DFT results

formula & space group & system & theory & remark & result \\
\hline
K4 La3 S8 Sc1 & R-3m & - & r2SCAN+rVV10 & - & magnitude of e²qQ/h at the Sc site 2.31 MHz; frequency of the uppermost Sc NQR line 0.495 MHz \\
lanthanum scandate/LaIn0.75Sc0.25O3 heterostructure grown on NdScO3(001) & - & - & a dielectric-dependent hybrid with spin–orbit coupling & this method failed a lab check: barrier for electrons & conduction-band offset (LaIn0.75Sc0.25O3 minus LaScO3) -0.460 eV \\
monoclinic BiMnO3 & C2/c & at 300 kelvin & r2SCAN+U & - & phonon thermal conductivity along the a axis 2.9 W/m-K; κ_lat (b axis) 2.3 W/m-K; phonon thermal conductivity parallel to c 2.4 W/m-K \\
Ni1 Pd3 Sb4 Sr2 & P-4m2 & - & r2SCAN meta-GGA & - & spectral width of the indefinite-permittivity range 0.00 eV; mean imaginary part of the interband dielectric function from 800 to 2500 nm 31 \\